{"compound": "orthorhombic LaRuZn₄", "space_group": "Pmma, no. 51", "method": "r²SCAN", "width of hyperbolic range [eV]": 0.00, "mean interband ε2 from 800 to 2500 nm": 41}
{"compound": "tetragonal Mg₄GaSn₂", "space_group": "I4/mmm, no. 139", "method": "r²SCAN", "width of hyperbolic range [eV]": 0.00, "mean interband ε2 from 800 to 2500 nm": 52}
{"compound": "Th2Zn2In", "space_group": "Cmmm", "method": "r²SCAN", "width of hyperbolic range [eV]": 0.00, "mean interband ε2 from 800 to 2500 nm": 45}
{"compound": "monoclinic Mg₃In₄Sn", "space_group": "C2/m, no. 12", "method": "r²SCAN", "width of hyperbolic range [eV]": 0.00, "mean interband ε2 from 800 to 2500 nm": 67}
{"compound": "orthorhombic Mg₂Zn₃", "space_group": "Cmce, no. 64", "method": "r²SCAN", "width of hyperbolic range [eV]": 0.00, "mean interband ε2 from 800 to 2500 nm": 64}
{"compound": "tetragonal W₂CoRh", "space_group": "I4/mmm, no. 139", "method": "r²SCAN", "width of hyperbolic range [eV]": 0.00, "mean interband ε2 from 800 to 2500 nm": 49}
{"compound": "orthorhombic CaMgPtIn", "space_group": "Amm2, no. 38", "method": "r²SCAN", "width of hyperbolic range [eV]": 0.00, "mean interband ε2 from 800 to 2500 nm": 42}
{"compound": "orthorhombic PdTe₂", "space_group": "Cmc2₁, no. 36", "method": "r²SCAN+rVV10", "width of hyperbolic range [eV]": 0.00, "mean interband ε2 from 800 to 2500 nm": 46}
{"compound": "orthorhombic ScZnGaGe", "space_group": "Pmmm, no. 47", "method": "r²SCAN", "width of hyperbolic range [eV]": 0.00, "mean interband ε2 from 800 to 2500 nm": 33}
{"compound": "NiRhO4", "space_group": "I41md", "method": "r²SCAN+U", "width of hyperbolic range [eV]": 0.00, "mean interband ε2 from 800 to 2500 nm": 26}
{"compound": "hexagonal SrBi", "space_group": "P6₃/mmc, no. 194", "method": "r²SCAN+rVV10", "width of hyperbolic range [eV]": 1.46, "mean interband ε2 from 800 to 2500 nm": 0.10}
{"compound": "orthorhombic Ca₃Ru₂Zn₉", "space_group": "Immm, no. 71", "method": "r²SCAN", "width of hyperbolic range [eV]": 0.00, "mean interband ε2 from 800 to 2500 nm": 48}
{"compound": "hexagonal Y₃Mg₃RhAu₂", "space_group": "P6̄2m, no. 189", "method": "r²SCAN", "width of hyperbolic range [eV]": 0.00, "mean interband ε2 from 800 to 2500 nm": 41}
{"compound": "CaPd2In7", "space_group": "I4/mmm", "method": "r²SCAN", "width of hyperbolic range [eV]": 0.00, "mean interband ε2 from 800 to 2500 nm": 46}
{"compound": "tetragonal ZrTi₂Pd₃", "space_group": "P4/mmm, no. 123", "method": "r²SCAN", "width of hyperbolic range [eV]": 0.00, "mean interband ε2 from 800 to 2500 nm": 45}
{"compound": "CuAgZnAl", "space_group": "P4mm", "method": "r²SCAN", "width of hyperbolic range [eV]": 0.00, "mean interband ε2 from 800 to 2500 nm": 25}
{"compound": "Y3Ni2Au", "space_group": "P4/mmm", "method": "r²SCAN", "width of hyperbolic range [eV]": 0.00, "mean interband ε2 from 800 to 2500 nm": 16}
{"compound": "Zr4RhN2", "space_group": "Cmcm", "method": "r²SCAN", "width of hyperbolic range [eV]": 0.00, "mean interband ε2 from 800 to 2500 nm": 40}
{"compound": "trigonal Au₄In₃Sb₃", "space_group": "P3m1, no. 156", "method": "r²SCAN", "width of hyperbolic range [eV]": 0.00, "mean interband ε2 from 800 to 2500 nm": 71}
{"compound": "tetragonal SrCuIn₆", "space_group": "P4/mmm, no. 123", "method": "r²SCAN", "width of hyperbolic range [eV]": 0.00, "mean interband ε2 from 800 to 2500 nm": 43}
{"compound": "rhombohedral Y₄Rh₂Ga", "space_group": "R3̄m, no. 166", "method": "r²SCAN", "width of hyperbolic range [eV]": 0.00, "mean interband ε2 from 800 to 2500 nm": 34}
{"compound": "Y3RhPt2", "space_group": "Cmmm", "method": "r²SCAN", "width of hyperbolic range [eV]": 0.00, "mean interband ε2 from 800 to 2500 nm": 17}
{"compound": "YPd6Ga4", "space_group": "P-6m2", "method": "r²SCAN", "width of hyperbolic range [eV]": 0.00, "mean interband ε2 from 800 to 2500 nm": 36}
{"compound": "Pt3Au2Ga8", "space_group": "Cmmm", "method": "r²SCAN", "width of hyperbolic range [eV]": 0.00, "mean interband ε2 from 800 to 2500 nm": 49}
{"compound": "Y8As3PS4", "space_group": "R-3m", "method": "r²SCAN", "width of hyperbolic range [eV]": 0.00, "mean interband ε2 from 800 to 2500 nm": 1.8}
{"compound": "MnCo3", "space_group": "I4/mmm", "method": "r²SCAN", "width of hyperbolic range [eV]": 0.00, "mean interband ε2 from 800 to 2500 nm": 42}
{"compound": "orthorhombic Mg₆Au₅As", "space_group": "Immm, no. 71", "method": "r²SCAN", "width of hyperbolic range [eV]": 0.00, "mean interband ε2 from 800 to 2500 nm": 68}
{"compound": "trigonal Lu₂Rh₃Cd", "space_group": "P3̄m1, no. 164", "method": "r²SCAN", "width of hyperbolic range [eV]": 0.00, "mean interband ε2 from 800 to 2500 nm": 36}
{"compound": "tetragonal ScMgRu₄Ga₂", "space_group": "P4/mmm, no. 123", "method": "r²SCAN", "width of hyperbolic range [eV]": 0.00, "mean interband ε2 from 800 to 2500 nm": 35}
{"compound": "orthorhombic ScNiIrZn", "space_group": "Pmmm, no. 47", "method": "r²SCAN", "width of hyperbolic range [eV]": 0.00, "mean interband ε2 from 800 to 2500 nm": 41}
{"compound": "orthorhombic Mg₈Ir₂Bi₃", "space_group": "Cmmm, no. 65", "method": "r²SCAN", "width of hyperbolic range [eV]": 0.00, "mean interband ε2 from 800 to 2500 nm": 36}
{"compound": "tetragonal Sr₂CuAu₄Si₃", "space_group": "P4̄m2, no. 115", "method": "r²SCAN", "width of hyperbolic range [eV]": 0.00, "mean interband ε2 from 800 to 2500 nm": 25}